DFT results

Q: What does r²SCAN+rVV10 give for the D88 Ti5Si3(0001)/rhombohedral Bi2Te3(0001) interface?
A: The minimum distance across the interface d_min is 2.61 Å.

Task: estimate the r²SCAN+rVV10 result for the cubic LaPt2(100)/cubic BaO(100) interface.
Answer: minimum distance across the interface d_min 2.17 Å and interface dipole potential step ΔV 2.51 eV

Q: What does r²SCAN+rVV10 give for the tetragonal InBi(001)/tetragonal Ba4As2O(101) interface?
A: The minimum distance across the interface d_min is 2.85 Å and the interface dipole potential step ΔV is 2.35 eV.

Task: estimate the r²SCAN+rVV10 result for P-6m2 MoC(10-10) on R-3m Sr2NI(0001).
Answer: minimum distance across the interface d_min 3.44 Å and interface dipole potential step ΔV 0.34 eV

Q: What does r²SCAN+rVV10 give for the rhombohedral Y2C(0001)/monoclinic ZrO2(110) interface?
A: The minimum distance across the interface d_min is 2.28 Å and the interface dipole potential step ΔV is 1.65 eV.

Q: What does r²SCAN+rVV10 give for the hexagonal Ho(0001)/rock-salt MgO(100) interface?
A: The minimum distance across the interface d_min is 2.35 Å and the interface dipole potential step ΔV is 2.14 eV.

Q: What does r²SCAN+rVV10 give for the orthorhombic Ir3Si4(100)/cubic C(100) interface?
A: The minimum distance across the interface d_min is 1.82 Å.

Q: What does r²SCAN+rVV10 give for the rutile RuO2(100)/cubic BaZrO3(100) interface, coincidence cell 3?
A: The minimum distance across the interface d_min is 1.81 Å and the interface dipole potential step ΔV is 0.914 eV.

Q: What does r²SCAN+rVV10 give for Fm-3m YSb(100) on Fm-3m SrS(100)?
A: The minimum distance across the interface d_min is 2.95 Å and the interface dipole potential step ΔV is 1.79 eV.

Q: What does r²SCAN+rVV10 give for the TiSi2(001) (Fddd)/tetragonal Ga2AsP(001) [zincblende (100)] interface?
A: The minimum distance across the interface d_min is 2.42 Å and the interface dipole potential step ΔV is -0.58 eV.

Task: estimate the r²SCAN+rVV10 result for the orthorhombic V3B4(001)/tetragonal AgIn5Se8(001) interface.
Answer: minimum distance across the interface d_min 2.33 Å and interface dipole potential step ΔV -1.12 eV

Q: What does r²SCAN+rVV10 give for the WC-type ZrTe(10-10)/orthorhombic PbZrO3(001) interface?
A: The minimum distance across the interface d_min is 3.13 Å and the interface dipole potential step ΔV is -0.0302 eV.

Q: What does r²SCAN+rVV10 give for the cubic YSb(100)/zircon-type GdVO4(110) interface?
A: The minimum distance across the interface d_min is 2.21 Å and the interface dipole potential step ΔV is -0.632 eV.

Task: estimate the r²SCAN+rVV10 result for the cubic LaNi2(111)/orthorhombic TaNi3(100) interface.
Answer: minimum distance across the interface d_min 2.51 Å

Q: What does r²SCAN+rVV10 give for the α-Al(111)/hexagonal GaS(0001) interface?
A: The minimum distance across the interface d_min is 3.16 Å and the interface dipole potential step ΔV is -0.0825 eV.

Q: What does r²SCAN+rVV10 give for the hexagonal La(0001)/tetragonal HgI2(001) interface?
A: The minimum distance across the interface d_min is 3.14 Å and the interface dipole potential step ΔV is -1.15 eV.

Task: estimate the r²SCAN+rVV10 result for the trigonal SiO2(01-11)/orthorhombic CaNb2O4(011) interface.
Answer: minimum distance across the interface d_min 1.63 Å

Q: What does r²SCAN+rVV10 give for the brownmillerite Ba2In2O5(100)/cubic KCl(100) interface?
A: The minimum distance across the interface d_min is 2.44 Å.

Task: estimate the r²SCAN+rVV10 result for P-62m TaN(10-11) on F-43m SiGe(110).
Answer: minimum distance across the interface d_min 1.79 Å and interface dipole potential step ΔV -0.65 eV

Q: What does r²SCAN+rVV10 give for the fcc Au(100)/tetragonal MnO2(100) interface?
A: The minimum distance across the interface d_min is 2.20 Å and the interface dipole potential step ΔV is -2.03 eV.

Task: estimate the r²SCAN+rVV10 result for P3121 IrGe4(10-11) on Fm-3m SrSe(100).
Answer: minimum distance across the interface d_min 2.78 Å and interface dipole potential step ΔV 1.32 eV

Q: What does r²SCAN+rVV10 give for P4/mmm FePd(100) on P-4m2 InGaSb2(100) [zincblende (110)]?
A: The minimum distance across the interface d_min is 2.52 Å and the interface dipole potential step ΔV is -0.03 eV.

Task: estimate the r²SCAN+rVV10 result for the tetragonal CoPt(001)/tetragonal ZrO2(001) interface, coincidence cell 2.
Answer: minimum distance across the interface d_min 2.02 Å and interface dipole potential step ΔV 0.0248 eV

Task: estimate the r²SCAN+rVV10 result for the α-Al(110)/tetragonal AlInAs2(112) [zincblende (110)] interface.
Answer: minimum distance across the interface d_min 2.45 Å and interface dipole potential step ΔV -0.47 eV

Task: estimate the r²SCAN+rVV10 result for the orthorhombic TaNi3(010)/stannite Cu2CdGeTe4(001) interface.
Answer: minimum distance across the interface d_min 2.33 Å and interface dipole potential step ΔV 0.24 eV

Q: What does r²SCAN+rVV10 give for the tetragonal SrHCl(001)/sulvanite-type Cu3VSe4(100) interface?
A: The minimum distance across the interface d_min is 2.38 Å.

Q: What does r²SCAN+rVV10 give for P41212 SiO2(001) on Fd-3m ZnAl2S4(100)?
A: The minimum distance across the interface d_min is 1.75 Å.

Task: estimate the r²SCAN+rVV10 result for the cubic TiC(100)/6H SiC(10-10) interface.
Answer: minimum distance across the interface d_min 1.48 Å and interface dipole potential step ΔV -0.387 eV

Task: estimate the r²SCAN+rVV10 result for the tetragonal HfO2(001)/monoclinic In2Ge2O7(010) interface.
Answer: minimum distance across the interface d_min 2.06 Å

Task: estimate the r²SCAN+rVV10 result for the orthorhombic Pt3Ge2(100)/orthorhombic Ta5B6(010) interface.
Answer: minimum distance across the interface d_min 2.04 Å

Q: What does r²SCAN+rVV10 give for the fcc Pt(111)/monoclinic Cu2SiS3(010) interface?
A: The minimum distance across the interface d_min is 2.25 Å and the interface dipole potential step ΔV is 0.842 eV.

Task: estimate the r²SCAN+rVV10 result for the 413 MAX phase AlTi4N3(0001)/rosiaite-type PbSb2O6(11-20) interface.
Answer: minimum distance across the interface d_min 1.99 Å and interface dipole potential step ΔV 0.41 eV